Computed values

crystal, symmetry, functional, result
YCoRu, Imma, r2SCAN, mean net atomic charge of Y from Bader analysis 1.55 e; mean net atomic charge of Co from Bader analysis -0.47 e; mean net atomic charge of Ru from Bader analysis -1.08 e
RbPtPaSe3, Cmcm, r²SCAN+rVV10, mean net atomic charge of Rb from Bader analysis 0.80 e; mean net atomic charge of Pt from Bader analysis -0.45 e; mean net atomic charge of Pa from Bader analysis 2.07 e; mean net atomic charge of Se from Bader analysis -0.81 e
Ba2B2O5, P-1, r2SCAN, mean net atomic charge of Ba from Bader analysis 1.64 e; mean net atomic charge of B from Bader analysis 2.40 e; mean net atomic charge of O from Bader analysis -1.61 e
Eu4Bi3, I-43d, r²SCAN+rVV10, mean net atomic charge of Eu from Bader analysis 1.28 e; mean net atomic charge of Bi from Bader analysis -1.71 e
CsTl2Bi2Cl9, P-3m1, r²SCAN+rVV10, mean net atomic charge of Cs from Bader analysis 0.89 e; mean net atomic charge of Tl from Bader analysis 0.80 e; mean net atomic charge of Bi from Bader analysis 1.72 e; mean net atomic charge of Cl from Bader analysis -0.66 e
HgCrPoO6, C2/c, r2SCAN, mean net atomic charge of Hg from Bader analysis 1.07 e; mean net atomic charge of Cr from Bader analysis 2.21 e; mean net atomic charge of Po from Bader analysis 2.51 e; mean net atomic charge of O from Bader analysis -0.97 e
PtGeSe, P21/c, r2SCAN, mean net atomic charge of Pt from Bader analysis -0.45 e; mean net atomic charge of Ge from Bader analysis 0.80 e; mean net atomic charge of Se from Bader analysis -0.36 e
Li4NiCo3(PO4)4, Pm, r²SCAN+U, mean net atomic charge of Li from Bader analysis 0.91 e; mean net atomic charge of Ni from Bader analysis 1.42 e; mean net atomic charge of Co from Bader analysis 1.48 e; mean net atomic charge of P from Bader analysis 3.86 e; mean net atomic charge of O from Bader analysis -1.56 e